DFT results

hybrid DFT (HSE06) predicts that VMoP2 (space group P-3m1) has a unit cell volume (Z = 1) of 53.71 Å³.
r2SCAN+rVV10 gives La3Ni3Bi (space group Cmcm) a unit cell volume of 637.0 Å³ and a number of atoms in the cell of 28.
r2SCAN+rVV10 gives magnesium zinc sulfide (Mg2ZnS3) (space group Cc, no. 9) a unit cell volume (24 atoms) of 514.3 Å³ and a volume per atom of 21.43 Å³.
SevenNet-0 (machine-learned potential) gives NbCo2Ru (space group P4/mmm) a volume of the unit cell (4 atoms) of 52.09 Å³.
SevenNet-0 (machine-learned potential) gives Na3Li2ReO6 (space group C2) a unit cell volume of 269.1 Å³ and a number of formula units Z of 2.
SevenNet-l3i5 (machine-learned potential) predicts that F4O2Rb2Te (space group I4/m, no. 87) has a cell volume of 374.2 Å³ and a number of formula units Z of 2.
DFT (PBEsol) predicts that titanium tantalum chromium silicide (Ti4TaCrSi4) (space group P3m1, no. 156) has a volume of the unit cell of 164.6 Å³ and a number of formula units Z of 1.
DFT (r2SCAN) gives rubidium oxide (Rb2O2) (space group Immm, no. 71) a cell volume V (8 atoms) of 176.8 Å³.
SevenNet-l3i5 (machine-learned potential) gives TiSnS4 (space group Pc) a volume of the unit cell (12 atoms) of 237.8 Å³.
DFT (r2SCAN) gives mercury beryllium telluride (HgBe7Te8) (space group C2, no. 5) a unit-cell volume (32 atoms) of 767.4 Å³.
DFT (r2SCAN) predicts that Au2GeMgS2Se2 (space group C2, no. 5) has a unit cell volume (Z = 2) of 396.6 Å³.
DFT (r2SCAN) predicts that MgIn2GeN4 (space group I-42m) has a unit cell volume (Z = 2) of 217.6 Å³.
DFT (r2SCAN) predicts that CK2O3 (space group Fmm2, no. 42) has a unit cell volume (Z = 4) of 451.0 Å³.
r2SCAN+U gives sodium iron oxide (NaFeO2) (space group C222_1, no. 20) a cell volume V of 513.9 Å³ and a number of atoms in the cell of 32.
SevenNet-0 (machine-learned potential) predicts that TiWPtAl3 intermetallic (space group Amm2, no. 38) has a unit cell volume of 183.7 Å³ and a number of atoms in the cell of 12.
DFT (r2SCAN) predicts that scandium nickel aluminum silicide (Sc2Ni4AlSi3) (space group P-4m2, no. 115) has a conventional cell volume (10 atoms) of 139.1 Å³.
DFT (r2SCAN) predicts that ruthenium hydride (Ru8H) (space group P-1, no. 2) has a unit cell volume (Z = 6) of 671.2 Å³ and a volume per atom of 12.43 Å³.
DFT (r2SCAN) predicts that strontium nickel hydride (SrNiH3) (space group Pm-3m, no. 221) has a volume of the unit cell of 48.85 Å³ and a number of atoms in the cell of 5.
DFT (PBE) gives magnesium copper lead telluride (MgCu2PbTe4) (space group I-4, no. 82) a unit cell volume (Z = 2) of 507.5 Å³.
vdW-DF-cx predicts that calcium palladium hydride (CaPdH2) (space group R-3m, no. 166) has a unit-cell volume (hexagonal axes, 12 atoms) of 170.1 Å³.
r2SCAN+rVV10 gives AsSn2Te (space group R-3m, no. 166) a unit-cell volume (hexagonal axes) of 2730 Å³ and a number of atoms in the cell of 96.
PET-MAD-S 1.6 (machine-learned potential) predicts that ZrPd intermetallic (space group P4/nmm, no. 129) has a cell volume of 75.69 Å³ and a number of formula units Z of 2.
DFT (r2SCAN) predicts that In2Ga2PSb3 (space group Cm) has a cell volume of 471.6 Å³ and a number of formula units Z of 2.
BEEF-vdW gives ordered In0.25Al0.75P0.5Sb0.5 (space group Cm, no. 8) a cell volume (16 atoms) of 425.9 Å³.
r2SCAN+D3(BJ) gives bismuth niobium oxide (BiNbO4) (space group C2/c, no. 15) a volume of the conventional unit cell of 312.8 Å³ and a number of formula units Z of 4.
DFT (r2SCAN) predicts that SrRhGe (space group Pnma) has a volume of the conventional unit cell of 296.8 Å³ and a number of formula units Z of 4.
PET-OMat-S+D3(BJ) (machine-learned potential) gives indium gallium telluride (InGaTe3) (space group Cmc2_1, no. 36) a unit-cell volume (Z = 4) of 634.7 Å³.
r2SCAN+SOC predicts that Ta2NbAu intermetallic (space group P4/mmm, no. 123) has a volume of the conventional unit cell of 70.76 Å³ and a number of formula units Z of 1.
DFT (r2SCAN) gives protactinium fluoride (Pa2F9) (space group I-43m, no. 217) a volume of the unit cell (Z = 4) of 617.8 Å³ and a volume per atom of 14.04 Å³.
DFT-LDA gives SrHBr (space group P4/nmm) a volume of the conventional unit cell of 119.3 Å³ and a number of formula units Z of 2.
r2SCAN+D3(BJ) gives ordered Hf0.5Ti0.5SeTe (space group P3m1, no. 156) a cell volume V (6 atoms) of 157.8 Å³ and a volume per atom of 26.30 Å³.
DFT (r2SCAN) gives Bi2Fe4O9 (space group Pbam) a conventional cell volume (Z = 2) of 406.5 Å³.